Simulation summary

r2SCAN+rVV10 predicts that RbTlSnSe3 in C2/m has an electric field gradient Vzz at Sn of -11.3 ×10²¹ V/m² and an electric field gradient asymmetry η at the tin nucleus of 0.74.

r2SCAN predicts that BiCd2O2(PO4) in Cmc21 has an electric field gradient Vzz at Bi of -38.9 ×10²¹ V/m², an electric field gradient asymmetry η at the bismuth nucleus of 0.19, a Bi quadrupolar coupling constant CQ (absolute value) of 397 MHz, a highest Bi NQR frequency of 65.9 MHz, an electric field gradient Vzz at Cd of -8.20 ×10²¹ V/m² and an electric field gradient asymmetry η at the cadmium nucleus of 0.93.

r2SCAN+rVV10 predicts that WSe4Cl in P-1 has an electric field gradient Vzz at W of -8.95 ×10²¹ V/m², an electric field gradient asymmetry η at the tungsten nucleus of 0.96, an electric field gradient Vzz at Cl of 15.3 ×10²¹ V/m², an electric field gradient asymmetry η at the chlorine nucleus of 0.30, a Cl quadrupolar coupling constant CQ (absolute value) of 30.2 MHz and a highest Cl NQR frequency of 15.3 MHz.

r2SCAN predicts that V3W3Ge2 in R32 has an electric field gradient Vzz at V of -2.48 ×10²¹ V/m², an electric field gradient asymmetry η at the vanadium nucleus of 0.04, a V quadrupolar coupling constant CQ (absolute value) of 3.12 MHz, a highest V NQR frequency of 0.668 MHz, an electric field gradient Vzz at W of 7.88 ×10²¹ V/m² and an electric field gradient asymmetry η at the tungsten nucleus of 0.17.

r2SCAN+rVV10 gives Ca2CdSnCl8 in P2/m an electric field gradient Vzz at Sn of 2.77 ×10²¹ V/m² and an electric field gradient asymmetry η at the tin nucleus of 0.60.

r2SCAN predicts that Ta6Rh5Pd in Immm has an electric field gradient Vzz at Pd of 1.31 ×10²¹ V/m², an electric field gradient asymmetry η at the palladium nucleus of 0.38, a Pd quadrupolar coupling constant CQ (absolute value) of 21.0 MHz and a highest Pd NQR frequency of 6.13 MHz.

r2SCAN+rVV10 gives GaAsS4 in P21/c an electric field gradient Vzz at Ga of 3.09 ×10²¹ V/m², an electric field gradient asymmetry η at the gallium nucleus of 0.45, a Ga quadrupolar coupling constant CQ (absolute value) of 12.8 MHz, a highest Ga NQR frequency of 6.60 MHz, an electric field gradient Vzz at As of 0.94 ×10²¹ V/m² and an electric field gradient asymmetry η at the arsenic nucleus of 0.49.

r2SCAN+rVV10 gives Cs2YScSe4 in P-3m1 an electric field gradient Vzz at Sc of 0.83 ×10²¹ V/m², an electric field gradient asymmetry η at the scandium nucleus of 0.00, a Sc quadrupolar coupling constant CQ (absolute value) of 4.40 MHz and a highest Sc NQR frequency of 0.943 MHz.

r2SCAN gives LaPt2B in P6222 an electric field gradient Vzz at La of 7.01 ×10²¹ V/m², a La quadrupolar coupling constant CQ (absolute value) of 34.9 MHz, a highest La NQR frequency of 7.45 MHz, an electric field gradient Vzz at B of 0.86 ×10²¹ V/m² and an electric field gradient asymmetry η at the boron nucleus of 0.73.

r2SCAN predicts that CeMn2Al10 in Cmcm has an electric field gradient Vzz at Mn of 0.96 ×10²¹ V/m², an electric field gradient asymmetry η at the manganese nucleus of 0.90, a Mn quadrupolar coupling constant CQ (absolute value) of 7.68 MHz and a highest Mn NQR frequency of 2.06 MHz.

r2SCAN predicts that CaRuIrGe2 in I-4m2 has an electric field gradient Vzz at Ge of 6.37 ×10²¹ V/m², an electric field gradient asymmetry η at the germanium nucleus of 0.36, a Ge quadrupolar coupling constant CQ (absolute value) of 30.2 MHz and a highest Ge NQR frequency of 4.98 MHz.

r2SCAN gives Hf3Ni3As4 in I-43d an electric field gradient Vzz at Hf of 14.2 ×10²¹ V/m², an electric field gradient asymmetry η at the hafnium nucleus of 0.00, a Hf quadrupolar coupling constant CQ (absolute value) of 1154 MHz, a highest Hf NQR frequency of 247 MHz, an electric field gradient Vzz at Ni of 1.18 ×10²¹ V/m² and an electric field gradient asymmetry η at the nickel nucleus of 0.00.

r2SCAN gives GdNpRu2 in P4/mmm an electric field gradient Vzz at Gd of -3.80 ×10²¹ V/m², an electric field gradient asymmetry η at the gadolinium nucleus of 0.00, a Gd quadrupolar coupling constant CQ (absolute value) of 117 MHz, a highest Gd NQR frequency of 58.3 MHz, an electric field gradient Vzz at Ru of 0.54 ×10²¹ V/m² and an electric field gradient asymmetry η at the ruthenium nucleus of 0.00.

r2SCAN gives Am5Ta2O12 in C2/m an electric field gradient Vzz at Ta of -30.2 ×10²¹ V/m², an electric field gradient asymmetry η at the tantalum nucleus of 0.69, a Ta quadrupolar coupling constant CQ (absolute value) of 2311 MHz and a highest Ta NQR frequency of 470 MHz.

r2SCAN predicts that Ta5Ga2Sn in Fmmm has an electric field gradient Vzz at Sn of 10.1 ×10²¹ V/m² and an electric field gradient asymmetry η at the tin nucleus of 0.20.

r2SCAN predicts that Fe4Rh2Ir3 in C2/m has an electric field gradient Vzz at Rh of 3.12 ×10²¹ V/m² and an electric field gradient asymmetry η at the rhodium nucleus of 0.67.

r2SCAN gives Cu12ZnGe3 in P4/mmm an electric field gradient Vzz at Zn of 0.58 ×10²¹ V/m², an electric field gradient asymmetry η at the zinc nucleus of 0.00, a Zn quadrupolar coupling constant CQ (absolute value) of 1.72 MHz and a highest Zn NQR frequency of 0.515 MHz.

r2SCAN+rVV10 predicts that C22H14N2 in P-1 has an electric field gradient Vzz at N of -9.54 ×10²¹ V/m², an electric field gradient asymmetry η at the nitrogen nucleus of 0.32, a N quadrupolar coupling constant CQ (absolute value) of 4.71 MHz and a highest N NQR frequency of 3.91 MHz.

r2SCAN predicts that YNi2Tl in Pmma has an electric field gradient Vzz at Y of 3.39 ×10²¹ V/m², an electric field gradient asymmetry η at the yttrium nucleus of 0.01, an electric field gradient Vzz at Tl of 14.8 ×10²¹ V/m² and an electric field gradient asymmetry η at the thallium nucleus of 0.05.

r2SCAN gives YAgIn6 in Cmmm an electric field gradient Vzz at Y of 1.91 ×10²¹ V/m², an electric field gradient asymmetry η at the yttrium nucleus of 0.80, an electric field gradient Vzz at Ag of 7.34 ×10²¹ V/m² and an electric field gradient asymmetry η at the silver nucleus of 0.15.

r2SCAN predicts that NbRuPdPt in Pmmm has an electric field gradient Vzz at Nb of -1.48 ×10²¹ V/m², a Nb quadrupolar coupling constant CQ (absolute value) of 11.5 MHz, a highest Nb NQR frequency of 1.91 MHz, an electric field gradient Vzz at Ru of -4.33 ×10²¹ V/m² and an electric field gradient asymmetry η at the ruthenium nucleus of 0.60.

r2SCAN+rVV10 predicts that Rb2CaYbSb2 in P-4m2 has an electric field gradient Vzz at Rb of -0.33 ×10²¹ V/m², an electric field gradient asymmetry η at the rubidium nucleus of 0.52, a Rb quadrupolar coupling constant CQ (absolute value) of 1.07 MHz, a highest Rb NQR frequency of 0.556 MHz, an electric field gradient Vzz at Ca of 1.52 ×10²¹ V/m² and an electric field gradient asymmetry η at the calcium nucleus of 0.00.

r2SCAN predicts that ordered Ti3Ga0.75Al0.25 in P4/mmm has an electric field gradient Vzz at Al of -0.27 ×10²¹ V/m², an electric field gradient asymmetry η at the aluminum nucleus of 0.00, an Al quadrupolar coupling constant CQ (absolute value) of 0.955 MHz and a highest Al NQR frequency of 0.286 MHz.

r2SCAN predicts that Zr3RuCu2 in P4/mmm has an electric field gradient Vzz at Ru of -1.62 ×10²¹ V/m², an electric field gradient asymmetry η at the ruthenium nucleus of 0.00, a Ru quadrupolar coupling constant CQ (absolute value) of 18.0 MHz, a highest Ru NQR frequency of 5.41 MHz, an electric field gradient Vzz at Cu of 1.08 ×10²¹ V/m² and an electric field gradient asymmetry η at the copper nucleus of 0.00.

r2SCAN gives MgMnPt4Al2 in R-3m an electric field gradient Vzz at Mg of 0.08 ×10²¹ V/m², an electric field gradient asymmetry η at the magnesium nucleus of 0.00, a Mg quadrupolar coupling constant CQ (absolute value) of 0.400 MHz, a highest Mg NQR frequency of 0.120 MHz and an electric field gradient asymmetry η at the manganese nucleus of 0.00.

r2SCAN+rVV10 gives NaTl4Cl5 in C2/m an electric field gradient Vzz at Na of 0.32 ×10²¹ V/m², an electric field gradient asymmetry η at the sodium nucleus of 0.42, a Na quadrupolar coupling constant CQ (absolute value) of 0.795 MHz and a highest Na NQR frequency of 0.409 MHz.

r2SCAN gives Ca2SnRuO6 in P21/c an electric field gradient Vzz at Ca of -2.64 ×10²¹ V/m², an electric field gradient asymmetry η at the calcium nucleus of 0.46, a Ca quadrupolar coupling constant CQ (absolute value) of 2.61 MHz, a highest Ca NQR frequency of 0.546 MHz, an electric field gradient Vzz at Sn of 6.60 ×10²¹ V/m² and an electric field gradient asymmetry η at the tin nucleus of 0.45.

r2SCAN predicts that Y2ZrP3 in I4/mmm has an electric field gradient Vzz at Y of 1.98 ×10²¹ V/m², an electric field gradient asymmetry η at the yttrium nucleus of 0.00, an electric field gradient Vzz at Zr of -5.97 ×10²¹ V/m², an electric field gradient asymmetry η at the zirconium nucleus of 0.00, a Zr quadrupolar coupling constant CQ (absolute value) of 25.4 MHz and a highest Zr NQR frequency of 7.62 MHz.

r2SCAN predicts that O-Ti2NbAl has an electric field gradient Vzz at Ti of 2.44 ×10²¹ V/m², an electric field gradient asymmetry η at the titanium nucleus of 0.12, a Ti quadrupolar coupling constant CQ (absolute value) of 14.6 MHz, a highest Ti NQR frequency of 3.12 MHz, an electric field gradient Vzz at Nb of -1.90 ×10²¹ V/m² and an electric field gradient asymmetry η at the niobium nucleus of 0.76.

r2SCAN gives Mg2Ag6Ga in P42/mnm an electric field gradient Vzz at Mg of 0.22 ×10²¹ V/m², an electric field gradient asymmetry η at the magnesium nucleus of 0.14, a Mg quadrupolar coupling constant CQ (absolute value) of 1.06 MHz, a highest Mg NQR frequency of 0.316 MHz, an electric field gradient Vzz at Ga of -3.33 ×10²¹ V/m² and an electric field gradient asymmetry η at the gallium nucleus of 0.15.

r2SCAN predicts that W3Al4Ge2 in C2 has an electric field gradient Vzz at Ge of -5.98 ×10²¹ V/m², an electric field gradient asymmetry η at the germanium nucleus of 0.20, a Ge quadrupolar coupling constant CQ (absolute value) of 28.3 MHz and a highest Ge NQR frequency of 4.71 MHz.

r2SCAN gives TaRh2Pt4 in C2/m an electric field gradient Vzz at Rh of -2.35 ×10²¹ V/m² and an electric field gradient asymmetry η at the rhodium nucleus of 0.14.